Calculated properties

Q: What does r²SCAN+U+rVV10 shifted to the HSE06 gap give for trigonal RuNiKCl6 (P312)?
A: The refractive index at long wavelengths is 1.87, the electronic permittivity is 3.50, the refractive index at 589 nm is 1.97, the birefringence at long wavelengths is 0.101, the birefringence at 589 nm is 0.181 and the onset of direct absorption at 1 per μm is 2.21 eV.

Task: estimate the r²SCAN+rVV10 shifted to the HSE06 gap result for monoclinic ThPbNa2Se4 (P2/m).
Answer: refractive index at long wavelengths 2.60, electronic permittivity 6.73, refractive index at 589 nm 2.83, birefringence at long wavelengths 0.227, birefringence at 589 nm 0.311 and onset of direct absorption at 1 per μm 3.01 eV

Q: What does r²SCAN shifted to the HSE06 gap give for monoclinic YNbP2O12S (Cc)?
A: The refractive index at long wavelengths is 1.69, the electronic permittivity is 2.86, the refractive index at 589 nm is 1.73, the birefringence at long wavelengths is 0.034, the birefringence at 589 nm is 0.042 and the Abbe number is 25.

Task: estimate the r²SCAN shifted to the HSE06 gap result for monoclinic TaNaS3 (C2/c).
Answer: refractive index at long wavelengths 2.72, electronic permittivity 7.37, refractive index at 589 nm 3.34, birefringence at long wavelengths 0.356, birefringence at 589 nm 0.897 and onset of direct absorption at 1 per μm 2.25 eV

Q: What does r²SCAN+rVV10 shifted to the HSE06 gap give for monoclinic C14H18BrNO4S (P21)?
A: The refractive index at long wavelengths is 1.69, the electronic permittivity is 2.84, the refractive index at 589 nm is 1.71, the birefringence at long wavelengths is 0.134, the birefringence at 589 nm is 0.148 and the Abbe number is 34.

Q: What does r²SCAN+U shifted to the HSE06 gap give for trigonal Fr3CeP2O8 (P-3m1)?
A: The refractive index at long wavelengths is 1.68, the electronic permittivity is 2.82, the refractive index at 589 nm is 1.70, the birefringence at long wavelengths is 0.024, the birefringence at 589 nm is 0.025 and the Abbe number is 68.

Task: estimate the r²SCAN shifted to the HSE06 gap result for orthorhombic EuSi6ON8 (Imm2).
Answer: refractive index at long wavelengths 1.88, electronic permittivity 3.55, refractive index at 589 nm 1.91, birefringence at long wavelengths 0.015, birefringence at 589 nm 0.015 and Abbe number 46

Task: estimate the r²SCAN shifted to the HSE06 gap result for orthorhombic KSrB3H12 (Pna21).
Answer: refractive index at long wavelengths 1.57, electronic permittivity 2.47, refractive index at 589 nm 1.59, birefringence at long wavelengths 0.004, birefringence at 589 nm 0.005 and Abbe number 47

Task: estimate the r²SCAN+rVV10 shifted to the HSE06 gap result for monoclinic C11H14O5 (P21).
Answer: refractive index at long wavelengths 1.68, electronic permittivity 2.83, refractive index at 589 nm 1.71, birefringence at long wavelengths 0.220, birefringence at 589 nm 0.248 and Abbe number 30

Task: estimate the r²SCAN shifted to the HSE06 gap result for cubic AcNa3O3 (Pm-3m).
Answer: refractive index at long wavelengths 1.79, electronic permittivity 3.19, refractive index at 589 nm 1.85, onset of direct absorption at 1 per μm 1.78 eV, computed onset above band gap 0.06 eV and onset of direct absorption at 10 per μm 3.72 eV

Task: estimate the r²SCAN+rVV10 shifted to the HSE06 gap result for monoclinic Ca3Tl2Br8 (C2/m).
Answer: refractive index at long wavelengths 1.83, electronic permittivity 3.37, refractive index at 589 nm 1.88, birefringence at long wavelengths 0.031, birefringence at 589 nm 0.036 and Abbe number 25

Task: estimate the r²SCAN+rVV10 shifted to the HSE06 gap result for BeBrCl (Ima2).
Answer: refractive index at long wavelengths 1.73, electronic permittivity 2.98, refractive index at 589 nm 1.75, birefringence at long wavelengths 0.049, birefringence at 589 nm 0.052 and Abbe number 49

Task: estimate the r²SCAN+U shifted to the HSE06 gap result for trigonal NiBaTeO6 (P312).
Answer: refractive index at long wavelengths 2.12, electronic permittivity 4.51, refractive index at 589 nm 2.26, birefringence at long wavelengths 0.169, birefringence at 589 nm 0.232 and Abbe number 9.7

Task: estimate the r²SCAN shifted to the HSE06 gap result for rhombohedral IrCaSr3O6 (R-3c).
Answer: refractive index at long wavelengths 2.33, electronic permittivity 5.44, refractive index at 589 nm 1.33, birefringence at long wavelengths 0.280, birefringence at 589 nm 0.667 and onset of direct absorption at 1 per μm 1.42 eV

Q: What does r²SCAN+U shifted to the HSE06 gap give for orthorhombic CrPO4 (Pnma)?
A: The refractive index at long wavelengths is 1.85, the electronic permittivity is 3.42, the refractive index at 589 nm is 1.88, the birefringence at long wavelengths is 0.051, the birefringence at 589 nm is 0.058 and the Abbe number is 37.

In experiments on Sm(NO3)3·6H2O (P-1), the refractive index is 1.55 (at 589 nm).
Q: What does r²SCAN+rVV10 shifted to the HSE06 gap give for triclinic Sm(NO3)3·6H2O (P-1)?
A: The refractive index at long wavelengths is 1.58, the electronic permittivity is 2.48, the refractive index at 589 nm is 1.59, the birefringence at long wavelengths is 0.123, the birefringence at 589 nm is 0.130 and the Abbe number is 48.

Q: What does r²SCAN shifted to the HSE06 gap give for orthorhombic WPuRbO6 (Imma)?
A: The refractive index at long wavelengths is 2.17, the electronic permittivity is 4.72, the refractive index at 589 nm is 2.32, the birefringence at long wavelengths is 0.135, the birefringence at 589 nm is 0.223 and the onset of direct absorption at 1 per μm is 2.52 eV.

Task: estimate the r²SCAN+rVV10 shifted to the HSE06 gap result for monoclinic Ba3O2At2 (C2/m).
Answer: refractive index at long wavelengths 2.00, electronic permittivity 3.98, refractive index at 589 nm 2.06, birefringence at long wavelengths 0.091, birefringence at 589 nm 0.106 and Abbe number 22

Task: estimate the r²SCAN+rVV10 shifted to the HSE06 gap result for monoclinic C17H18O2 (P21).
Answer: refractive index at long wavelengths 1.68, electronic permittivity 2.83, refractive index at 589 nm 1.71, birefringence at long wavelengths 0.151, birefringence at 589 nm 0.169 and Abbe number 33

Task: estimate the r²SCAN+rVV10 shifted to the HSE06 gap result for monoclinic Bi10Ca2O17 (Cm).
Answer: refractive index at long wavelengths 2.28, electronic permittivity 5.21, refractive index at 589 nm 2.40, birefringence at long wavelengths 0.101, birefringence at 589 nm 0.138 and Abbe number 13

Q: What does r²SCAN+rVV10 shifted to the HSE06 gap give for monoclinic AgNaRbP (P21/m)?
A: The refractive index at long wavelengths is 2.63, the electronic permittivity is 6.93, the refractive index at 589 nm is 3.41, the birefringence at long wavelengths is 0.603, the birefringence at 589 nm is 1.280 and the onset of direct absorption at 1 per μm is 1.84 eV.

Q: What does r²SCAN shifted to the HSE06 gap give for hexagonal RbGa3Se2O6F6 (P63mc)?
A: The refractive index at long wavelengths is 1.62, the electronic permittivity is 2.62, the refractive index at 589 nm is 1.64, the birefringence at long wavelengths is 0.072, the birefringence at 589 nm is 0.077 and the Abbe number is 53.

Task: estimate the r²SCAN+rVV10 shifted to the HSE06 gap result for monoclinic C4H4BrN2O3Rb (P21/c).
Answer: refractive index at long wavelengths 1.68, electronic permittivity 2.83, refractive index at 589 nm 1.71, birefringence at long wavelengths 0.215, birefringence at 589 nm 0.230 and Abbe number 35

Q: What does r²SCAN shifted to the HSE06 gap give for orthorhombic ZrSe2O8 (Pnma)?
A: The refractive index at long wavelengths is 1.85, the electronic permittivity is 3.42, the refractive index at 589 nm is 1.88, the birefringence at long wavelengths is 0.024, the birefringence at 589 nm is 0.024 and the Abbe number is 40.